First-principles data

When pyrite-type magnesium ditelluride (temperature: 300) is calculated with Boltzmann equation in r²SCAN+rVV10, the average κ_lat (r2SCAN+vdW, 300 K) is 4.4 W/(m K), the worst-direction phonon thermal conductivity kph at room temperature (Boltzmann transport, r2SCAN) is 4.38 W/(m K), the ratio of maximum to minimum directional lattice thermal conductivity at room temperature from the Boltzmann transport equation with the r2SCAN functional is 1.00, the mean relative phonon linewidth at room temperature (BTE, r2SCAN) is 1.39 % and the off-diagonal share of the lattice thermal conductivity at room temperature from r2SCAN Boltzmann transport is 2.23 %.
When Cu1 O5 S2 in C2/c is calculated with r²SCAN+rVV10, the band gap pressure coefficient is 0.2 meV/GPa, the calculated bandgap volume deformation potential αV is 0.00 eV, the calculated logarithmic volume derivative of the minimum direct bandgap is 0.04 eV, the volume scaling exponent of the magnetic moment is -0.05 and the K is 21.1 GPa.